Computed values

crystal; space group; functional; result
orthorhombic thulium orthochromite; -; r2SCAN+U; cell volume V (20 atoms) 212.6 Å³
Mg2CdZnO4; P-4m2; TM; "cell volume V 103.4 Å³; number of formula units Z 1"